1. glassy Ge–Te–Se (14 at.% Ge, 46 at.% Te and 40 at.% Se): r2SCAN+rVV10 (remark: a learned potential made the glass; this method failed its lab check; its conductivities tend to be low) Allen–Feldman thermal conductivity κAF at T = 600 K 0.129 W/m·K
2. glassy In-Sn-Zn-O (cation ratio In:Sn:Zn = 34:34:32): r2SCAN+rVV10 (remark: a learned potential made the glass; this method failed its lab check; its conductivities tend to be low) Allen–Feldman thermal conductivity κAF at T = 600 K 0.894 W/m·K
3. an amorphous solid of 80.0% TeO2, 15.0% Li2O, 5.0% Nb2O5 by moles: r2SCAN+rVV10 (remark: a learned potential made the glass; this method failed its lab check; its conductivities tend to be low) Allen–Feldman thermal conductivity κAF at T = 600 K 0.631 W/m·K
4. glassy Ag–As–Sb–Se (15 at.% Ag, 15 at.% As, 20 at.% Sb and 50 at.% Se): r2SCAN+rVV10 (remark: a learned potential made the glass; this method failed its lab check; its conductivities tend to be low) Allen–Feldman thermal conductivity κAF at T = 100 K 0.159 W/m·K, Allen–Feldman thermal conductivity κAF at T = 150 K 0.168 W/m·K, Allen–Feldman thermal conductivity κAF at T = 200 K 0.172 W/m·K, Allen–Feldman thermal conductivity κAF at T = 250 K 0.174 W/m·K, Allen–Feldman thermal conductivity κAF at T = 400 K 0.176 W/m·K, Allen–Feldman thermal conductivity κAF at T = 500 K 0.176 W/m·K
5. glassy In-Sn-O (cation ratio In:Sn = 72:28): r2SCAN+rVV10 (remark: a learned potential made the glass; this method failed its lab check; its conductivities tend to be low) Allen–Feldman thermal conductivity κAF at T = 100 K 0.447 W/m·K, Allen–Feldman thermal conductivity κAF at T = 150 K 0.593 W/m·K, Allen–Feldman thermal conductivity κAF at T = 200 K 0.695 W/m·K, Allen–Feldman thermal conductivity κAF at T = 250 K 0.766 W/m·K, Allen–Feldman thermal conductivity κAF at T = 400 K 0.873 W/m·K, Allen–Feldman thermal conductivity κAF at T = 500 K 0.904 W/m·K
6. amorphous In18Te70Se12: r2SCAN+rVV10 (remark: a learned potential made the glass; this method failed its lab check; its conductivities tend to be low) Allen–Feldman thermal conductivity κAF at T = 600 K 0.143 W/m·K
7. amorphous Ge89Ti11 oxide: r2SCAN+rVV10 (remark: a learned potential made the glass; this method failed its lab check; its conductivities tend to be low) Allen–Feldman thermal conductivity κAF at T = 100 K 0.364 W/m·K, Allen–Feldman thermal conductivity κAF at T = 150 K 0.459 W/m·K, Allen–Feldman thermal conductivity κAF at T = 200 K 0.516 W/m·K, Allen–Feldman thermal conductivity κAF at T = 250 K 0.555 W/m·K, Allen–Feldman thermal conductivity κAF at T = 400 K 0.622 W/m·K, Allen–Feldman thermal conductivity κAF at T = 500 K 0.645 W/m·K
8. amorphous Nb55Ga45 oxide: r2SCAN+rVV10 (remark: a learned potential made the glass; this method failed its lab check; its conductivities tend to be low) Allen–Feldman thermal conductivity κAF at T = 100 K 0.371 W/m·K, Allen–Feldman thermal conductivity κAF at T = 150 K 0.493 W/m·K, Allen–Feldman thermal conductivity κAF at T = 200 K 0.578 W/m·K, Allen–Feldman thermal conductivity κAF at T = 250 K 0.640 W/m·K, Allen–Feldman thermal conductivity κAF at T = 400 K 0.749 W/m·K, Allen–Feldman thermal conductivity κAF at T = 500 K 0.785 W/m·K
9. glassy Ge–Te–Se (5 at.% Ge, 76 at.% Te and 19 at.% Se): r2SCAN+rVV10 (remark: a learned potential made the glass; this method failed its lab check; its conductivities tend to be low) Allen–Feldman thermal conductivity κAF at T = 600 K 0.138 W/m·K
10. glassy SiMgGeOx (Si:Mg:Ge = 66:20:14): r2SCAN+rVV10 (remark: a learned potential made the glass; the cells have voids; this method failed its lab check; its conductivities tend to be low) Allen–Feldman thermal conductivity κAF at T = 100 K 0.450 W/m·K, Allen–Feldman thermal conductivity κAF at T = 150 K 0.614 W/m·K, Allen–Feldman thermal conductivity κAF at T = 200 K 0.723 W/m·K, Allen–Feldman thermal conductivity κAF at T = 250 K 0.799 W/m·K, Allen–Feldman thermal conductivity κAF at T = 400 K 0.929 W/m·K, Allen–Feldman thermal conductivity κAF at T = 500 K 0.976 W/m·K
11. glassy Ge–Sb–Te–Se (39 at.% Ge, 28 at.% Sb, 13 at.% Te and 20 at.% Se): r2SCAN+rVV10 (remark: a learned potential made the glass; this method failed its lab check; its conductivities tend to be low) Allen–Feldman thermal conductivity κAF at T = 600 K 0.167 W/m·K
12. amorphous B49H30N21 at 2.651 g/cm³: r2SCAN+rVV10 (remark: a learned potential made the glass; the glass is under strong stress; this method failed its lab check; its conductivities tend to be low) Allen–Feldman thermal conductivity κAF at T = 600 K 2.56 W/m·K
13. glassy Si:H (8 at.% H, mass density 2.391 g cm⁻³): r2SCAN+rVV10 (remark: a learned potential made the glass; this method failed its lab check; its conductivities tend to be low) Allen–Feldman thermal conductivity κAF at T = 100 K 0.431 W/m·K, Allen–Feldman thermal conductivity κAF at T = 150 K 0.565 W/m·K, Allen–Feldman thermal conductivity κAF at T = 200 K 0.644 W/m·K, Allen–Feldman thermal conductivity κAF at T = 250 K 0.691 W/m·K, Allen–Feldman thermal conductivity κAF at T = 400 K 0.755 W/m·K, Allen–Feldman thermal conductivity κAF at T = 500 K 0.772 W/m·K
14. glassy Ge–As–Se (13 at.% Ge, 42 at.% As and 45 at.% Se): r2SCAN+rVV10 (remark: a learned potential made the glass; this method failed its lab check; its conductivities tend to be low) Allen–Feldman thermal conductivity κAF at T = 100 K 0.137 W/m·K, Allen–Feldman thermal conductivity κAF at T = 150 K 0.146 W/m·K, Allen–Feldman thermal conductivity κAF at T = 200 K 0.150 W/m·K, Allen–Feldman thermal conductivity κAF at T = 250 K 0.152 W/m·K, Allen–Feldman thermal conductivity κAF at T = 400 K 0.154 W/m·K, Allen–Feldman thermal conductivity κAF at T = 500 K 0.155 W/m·K
15. glassy Ge–Sb–Se (21 at.% Ge, 25 at.% Sb and 54 at.% Se): r2SCAN+rVV10 (remark: a learned potential made the glass; this method failed its lab check; its conductivities tend to be low) Allen–Feldman thermal conductivity κAF at T = 600 K 0.162 W/m·K
16. amorphous B45N40H10C5 at 2.497 g/cm³: r2SCAN+rVV10 (remark: a learned potential made the glass; this method failed its lab check; its conductivities tend to be low) Allen–Feldman thermal conductivity κAF at T = 600 K 2.44 W/m·K
17. amorphous Hf87Ta13 oxide: r2SCAN+rVV10 (remark: a learned potential made the glass; this method failed its lab check; its conductivities tend to be low) Allen–Feldman thermal conductivity κAF at T = 100 K 0.402 W/m·K, Allen–Feldman thermal conductivity κAF at T = 150 K 0.555 W/m·K, Allen–Feldman thermal conductivity κAF at T = 200 K 0.674 W/m·K, Allen–Feldman thermal conductivity κAF at T = 250 K 0.762 W/m·K, Allen–Feldman thermal conductivity κAF at T = 400 K 0.907 W/m·K, Allen–Feldman thermal conductivity κAF at T = 500 K 0.953 W/m·K
18. glassy titanium aluminum oxide (Al/(Ti+Al) = 0.12): r2SCAN+rVV10 (remark: a learned potential made the glass; this method failed its lab check; its conductivities tend to be low) Allen–Feldman thermal conductivity κAF at T = 600 K 1.48 W/m·K
19. amorphous Ga38Sn33In29 oxide: r2SCAN+rVV10 (remark: a learned potential made the glass; this method failed its lab check; its conductivities tend to be low) Allen–Feldman thermal conductivity κAF at T = 600 K 0.911 W/m·K
20. glassy TaTiGeOx (Ta:Ti:Ge = 71:17:12): r2SCAN+rVV10 (remark: a learned potential made the glass; this method failed its lab check; its conductivities tend to be low) Allen–Feldman thermal conductivity κAF at T = 100 K 0.348 W/m·K, Allen–Feldman thermal conductivity κAF at T = 150 K 0.466 W/m·K, Allen–Feldman thermal conductivity κAF at T = 200 K 0.551 W/m·K, Allen–Feldman thermal conductivity κAF at T = 250 K 0.614 W/m·K, Allen–Feldman thermal conductivity κAF at T = 400 K 0.725 W/m·K, Allen–Feldman thermal conductivity κAF at T = 500 K 0.763 W/m·K
21. amorphous Zn51Ge30W19 oxide: r2SCAN+rVV10 (remark: a learned potential made the glass; this method failed its lab check; its conductivities tend to be low) Allen–Feldman thermal conductivity κAF at T = 100 K 0.394 W/m·K, Allen–Feldman thermal conductivity κAF at T = 150 K 0.497 W/m·K, Allen–Feldman thermal conductivity κAF at T = 200 K 0.562 W/m·K, Allen–Feldman thermal conductivity κAF at T = 250 K 0.607 W/m·K, Allen–Feldman thermal conductivity κAF at T = 400 K 0.681 W/m·K, Allen–Feldman thermal conductivity κAF at T = 500 K 0.706 W/m·K
22. glassy HfAlSiOx (Hf:Al:Si = 56:35:9): r2SCAN+rVV10 (remark: a learned potential made the glass; this method failed its lab check; its conductivities tend to be low) Allen–Feldman thermal conductivity κAF at T = 600 K 0.980 W/m·K
23. glassy As–Sb–Te (22 at.% As, 38 at.% Sb and 40 at.% Te): r2SCAN+rVV10 (remark: a learned potential made the glass; this method failed its lab check; its conductivities tend to be low) Allen–Feldman thermal conductivity κAF at T = 100 K 0.149 W/m·K, Allen–Feldman thermal conductivity κAF at T = 150 K 0.155 W/m·K, Allen–Feldman thermal conductivity κAF at T = 200 K 0.157 W/m·K, Allen–Feldman thermal conductivity κAF at T = 250 K 0.158 W/m·K, Allen–Feldman thermal conductivity κAF at T = 400 K 0.159 W/m·K, Allen–Feldman thermal conductivity κAF at T = 500 K 0.159 W/m·K
24. glassy Sb–Se (26 at.% Sb and 74 at.% Se): r2SCAN+rVV10 (remark: this method failed its lab check; its conductivities tend to be low) Allen–Feldman thermal conductivity κAF at T = 600 K 0.155 W/m·K
25. glassy HfSiYOx (Hf:Si:Y = 59:29:12): r2SCAN+rVV10 (remark: a learned potential made the glass; this method failed its lab check; its conductivities tend to be low) Allen–Feldman thermal conductivity κAF at T = 100 K 0.360 W/m·K, Allen–Feldman thermal conductivity κAF at T = 150 K 0.488 W/m·K, Allen–Feldman thermal conductivity κAF at T = 200 K 0.584 W/m·K, Allen–Feldman thermal conductivity κAF at T = 250 K 0.653 W/m·K, Allen–Feldman thermal conductivity κAF at T = 400 K 0.771 W/m·K, Allen–Feldman thermal conductivity κAF at T = 500 K 0.810 W/m·K
26. glassy InHfOx (In:Hf = 75:25): r2SCAN+rVV10 (remark: a learned potential made the glass; this method failed its lab check; its conductivities tend to be low) Allen–Feldman thermal conductivity κAF at T = 100 K 0.437 W/m·K, Allen–Feldman thermal conductivity κAF at T = 150 K 0.577 W/m·K, Allen–Feldman thermal conductivity κAF at T = 200 K 0.676 W/m·K, Allen–Feldman thermal conductivity κAF at T = 250 K 0.745 W/m·K, Allen–Feldman thermal conductivity κAF at T = 400 K 0.851 W/m·K, Allen–Feldman thermal conductivity κAF at T = 500 K 0.882 W/m·K
27. glassy HfNbYLaOx (Hf:Nb:Y:La = 58:20:12:10): r2SCAN+rVV10 (remark: a learned potential made the glass; this method failed its lab check; its conductivities tend to be low) Allen–Feldman thermal conductivity κAF at T = 600 K 0.957 W/m·K
28. glassy ZnInWOx (Zn:In:W = 60:30:10): r2SCAN+rVV10 (remark: a learned potential made the glass; this method failed its lab check; its conductivities tend to be low) Allen–Feldman thermal conductivity κAF at T = 100 K 0.428 W/m·K, Allen–Feldman thermal conductivity κAF at T = 150 K 0.546 W/m·K, Allen–Feldman thermal conductivity κAF at T = 200 K 0.626 W/m·K, Allen–Feldman thermal conductivity κAF at T = 250 K 0.680 W/m·K, Allen–Feldman thermal conductivity κAF at T = 400 K 0.761 W/m·K, Allen–Feldman thermal conductivity κAF at T = 500 K 0.785 W/m·K
29. glassy Ge–Si–Te–Se (49 at.% Ge, 8 at.% Si, 29 at.% Te and 14 at.% Se): r2SCAN+rVV10 (remark: a learned potential made the glass; this method failed its lab check; its conductivities tend to be low) Allen–Feldman thermal conductivity κAF at T = 600 K 0.185 W/m·K
30. glassy Hf-Zr-Al-O-N (cation ratio Hf:Zr:Al = 50:34:16, N/(N+O) = 0.23): r2SCAN+rVV10 (remark: a learned potential made the glass; this method failed its lab check; its conductivities tend to be low) Allen–Feldman thermal conductivity κAF at T = 600 K 1.01 W/m·K
31. amorphous Ge26Se56Te18: r2SCAN+rVV10 (remark: a learned potential made the glass; this method failed its lab check; its conductivities tend to be low) Allen–Feldman thermal conductivity κAF at T = 600 K 0.130 W/m·K
32. glassy AlHfMgOx (Al:Hf:Mg = 62:24:14): r2SCAN+rVV10 (remark: a learned potential made the glass; this method failed its lab check; its conductivities tend to be low) Allen–Feldman thermal conductivity κAF at T = 100 K 0.415 W/m·K, Allen–Feldman thermal conductivity κAF at T = 150 K 0.649 W/m·K, Allen–Feldman thermal conductivity κAF at T = 200 K 0.833 W/m·K, Allen–Feldman thermal conductivity κAF at T = 250 K 0.971 W/m·K, Allen–Feldman thermal conductivity κAF at T = 400 K 1.20 W/m·K, Allen–Feldman thermal conductivity κAF at T = 500 K 1.28 W/m·K